DFT results

According to optPBE-vdW, GaMg2AgO4 [I-42m] has a unit cell volume of 209.5 Å³, a number of formula units Z of 2 and a volume per atom of 13.10 Å³.
At the DFT (PBEsol) level, TiNbSrBaO6 [Pmmm] shows a unit cell volume of 127.3 Å³ and a number of formula units Z of 1.
According to vdW-DF-cx, Nd3Te4 [I-43d] has a unit cell volume (Z = 4) of 835.5 Å³.
According to DFT (PBEsol), AlInAsSb [P-4m2] has a unit cell volume of 227.6 Å³ and a number of formula units Z of 2.
At the r2SCAN meta-GGA level, Hf3Si5 [Cmcm] shows a unit cell volume of 1571 Å³ and a number of formula units Z of 12.
At the SevenNet-0+D3(BJ) (machine-learned potential) level, KScHf2O6 [Amm2] shows a unit cell volume of 275.3 Å³ and a number of atoms in the cell of 20.
According to r2SCAN+D4, AuCl [I41/amd] has a unit cell volume (16 atoms) of 398.4 Å³.
According to DFT (PBEsol), Pd3Mg2Ca [P4/mmm] has a unit cell volume (6 atoms) of 103.3 Å³.
According to DFT (PBEsol), ZrVNi2Ge4 [P4mm] has a unit cell volume (Z = 1) of 116.7 Å³.
At the DFT (PBEsol) level, Ag2CuSc3Se6 [P-31m] shows a unit cell volume (12 atoms) of 240.8 Å³ and a volume per atom of 20.07 Å³.
According to PET-OMat-S (machine-learned potential), Zn5S2Se2Te [R3m] has a unit cell volume (hexagonal axes) of 700.8 Å³ and a number of atoms in the cell of 30.
According to PBE+rVV10L, LiGaO2 [P4/mmm] has a unit cell volume (4 atoms) of 34.37 Å³.
At the r2SCAN meta-GGA level, Pu4SrO12 [C2/m] shows a unit cell volume (34 atoms) of 574.3 Å³ and a volume per atom of 16.89 Å³.
According to r2SCAN+rVV10, SnRuSb6 [C2/m] has a unit cell volume (32 atoms) of 916.2 Å³.
At the r2SCAN+U level, VO [P3m1] shows a unit cell volume of 181.6 Å³ and a number of atoms in the cell of 18.
According to optB88-vdW, alpha-Bi2O3 [P21/c] has a unit cell volume (20 atoms) of 335.2 Å³.
At the r2SCAN+rVV10 level, SnSe [P21/m] shows a unit cell volume of 107.2 Å³ and a number of formula units Z of 2.
At the r2SCAN meta-GGA level, SnNa2Cl4F2 [C2/m] shows a unit cell volume (18 atoms) of 383.0 Å³ and a volume per atom of 21.28 Å³.
At the DFT (PBEsol) level, Pb4AgAu [P4/mmm] shows a unit cell volume of 164.5 Å³ and a number of formula units Z of 1.
According to r2SCAN meta-GGA, Ga4Ir5Mo [P4/mmm] has a unit cell volume of 140.3 Å³, a number of atoms in the cell of 10 and a volume per atom of 14.03 Å³.
According to r2SCAN+U, Co2BaNaO4 [I-4] has a unit cell volume of 226.4 Å³ and a number of atoms in the cell of 16.
At the r2SCAN meta-GGA level, Zn7Ag2Ca3 [R-3m] shows a unit cell volume (hexagonal axes, 36 atoms) of 681.5 Å³.
At the r2SCAN+U level, CuCaSrO3 [Imm2] shows a unit cell volume (Z = 2) of 161.9 Å³.
At the r2SCAN meta-GGA level, CuHfBaAs3 [Cmcm] shows a unit cell volume of 577.0 Å³ and a number of formula units Z of 4.
According to r2SCAN meta-GGA, Ga3AgZr2 [R-3m] has a unit cell volume (hexagonal axes) of 314.5 Å³, a number of atoms in the cell of 18 and a volume per atom of 17.47 Å³.
At the PET-OMat-S (machine-learned potential) level, Ca2P [Pnnm] shows a unit cell volume (6 atoms) of 191.5 Å³.
According to DFT (PBEsol), Ru2ZrLu [Fm-3m] has a unit cell volume of 276.1 Å³ and a number of formula units Z of 4.
At the r2SCAN+U level, Ni3Sb4O6F6 [I-43m] shows a unit cell volume of 532.0 Å³ and a number of atoms in the cell of 38.
According to PET-MAD-S 1.6 (machine-learned potential), TiW [Fd-3m] has a unit cell volume of 258.2 Å³ and a number of atoms in the cell of 16.
According to r2SCAN+rVV10, Pt7CuGe2 [Cm] has a unit cell volume of 312.7 Å³ and a number of formula units Z of 2.
According to PET-OMat-S (machine-learned potential), PtCo2 [C2/m] has a unit cell volume of 151.1 Å³ and a number of formula units Z of 4.
According to r2SCAN meta-GGA, In2Mg2LaSr2 [R-3m] has a unit cell volume (hexagonal axes, 21 atoms) of 740.9 Å³.